DFT results

| Formula | Symmetry | Functional | Remark | Net moment [μB/formula unit] |
|---|---|---|---|---|
| Ti3TeS4 | R-3m | r²SCAN | - | 0.12 |
| RbLiSe | P4/nmm | HSEsol | - | 0.00 |
| PbCO3 | R3m | r²SCAN | - | 0.00 |
| MgFe2O4 | P4_122 | r²SCAN | - | 0.00 |
| AgCrF5 | C2/m | r2SCAN+U | - | 0.00 |
| GdAgGe | P-62m | HSE | in its own antiferromagnetic order | 0.00 |
| Gd2Fe3Ni7 | P2/m | r²SCAN | - | 3.25 |
| Cu2CoGaSe4 | I-42m | GGA-PBEsol | another spin order may be lower | 2.41 |
| Y2CdSe4 | P2/c | r²SCAN | - | 0.00 |
| Ca2BiScO6 | P21/c | HSE | - | 0.00 |
| TaZnAl | Amm2 | r²SCAN | - | 0.00 |
| Zr2FeAl3 | P63/mmc | LDA+SOC | not the ground state; doubtful | 0.03 |